We ran phonons alone in r2SCAN, at 300 K on GaNiSi (space group No. 216) (spin-orbit: if heavy) and found that its phonon-limited electrical resistivity at 300 K is 7.44 μΩ·cm and its electron mean free path λ at 300 K (r2SCAN, with any SOC correction) is 12.5 nm.
When L12 scandium trialuminide (space group No. 221) (spin-orbit: if heavy) is calculated with phonons alone in r2SCAN, at 300 K, the phonon-limited electrical resistivity at 300 K is 6.24 μΩ·cm and the electron mean free path λ at 300 K (r2SCAN, with any SOC correction) is 22.6 nm.
When ZrHfC (space group No. 74) (spin-orbit: if heavy) is calculated with the Boltzmann equation for a metal (on r2SCAN's electron-phonon coupling, with PBEsol's spin-orbit correction), the phonon-limited electrical resistivity at 300 K is 28.12 μΩ·cm, the phonon-limited resistivity at 300 K along the most conductive direction (r2SCAN, with any spin-orbit correction) is 24.11 μΩ·cm, the resistivity anisotropy ρ$_{max}$/ρ$_{min}$ (r2SCAN, with any spin-orbit correction) is 1.42, the electron mean free path λ at 300 K (r2SCAN, with any SOC correction) is 10.4 nm, the τ$_{Drude}$ (300 K, r2SCAN, SOC-corrected where applicable) is 21.7 fs and the ρ(300 K) for 8 nm × 8 nm wire (r2SCAN, SOC-corrected where applicable) is 49.9 μΩ·cm.